Calculated properties

At the DFT (r2SCAN) level, terbium manganite (Cmcm, no. 63) shows a unit cell volume (Z = 4) of 220.4 Å³.

According to PET-OMat-S (machine-learned potential), cubic strontium nickel tungstate has a unit cell volume (40 atoms) of 512.9 Å³ and a volume per atom of 12.82 Å³.

According to DFT (r2SCAN), CaTl3 (I4/mmm, no. 139) has a unit cell volume (8 atoms) of 227.3 Å³.

According to r²SCAN+U+rVV10, NaYCoCl6 (P-31c, no. 163) has a unit cell volume (Z = 2) of 441.5 Å³.